{"compound": "HgCd2Te3", "space_group": "Cc, no. 9", "system": "Ag interstitial", "method": "a hydrogen-like model (on r²SCAN+rVV10's band mass)", "remark": "a hydrogen-like estimate", "position of the defect's donor level below E_CBM [eV]": 0.01, "ionisation energy of the defect's deepest level with respect to the closer band edge [eV]": 0.01}
{"compound": "InAlN2", "space_group": "Pmc21, no. 26", "system": "Co dopant on an In site", "method": "r²SCAN, against HSE06's band edges", "position of the defect's donor level below E_CBM [eV]": 1.85, "acceptor ionization energy ΔEA from the valence band edge [eV]": 1.89, "ionisation energy of the defect's deepest level with respect to the closer band edge [eV]": 0.65}
{"compound": "MoN2", "space_group": "P-6m2, no. 187", "system": "F dopant on a N site", "method": "r²SCAN, against HSE06's band edges", "position of the defect's donor level below E_CBM [eV]": 0.93, "ionisation energy of the defect's deepest level with respect to the closer band edge [eV]": 0.33}
{"compound": "Ge2As2Se5", "space_group": "P-3m1, no. 164", "system": "Cu interstitial", "method": "a hydrogen-like model (on r²SCAN+rVV10's band mass)", "remark": "a hydrogen-like estimate", "position of the defect's donor level below E_CBM [eV]": 0.00, "ionisation energy of the defect's deepest level with respect to the closer band edge [eV]": 0.00}
{"compound": "MgBeSn2P4", "space_group": "I-4, no. 82", "system": "Ag dopant on a Be site", "method": "r²SCAN, against HSE06's band edges", "position of the defect's donor level below E_CBM [eV]": 1.79, "acceptor ionization energy ΔEA from the valence band edge [eV]": 0.59, "ionisation energy of the defect's deepest level with respect to the closer band edge [eV]": 0.59, "defect PL peak position [eV]": 1.16, "classical capture barrier [eV]": 2.88}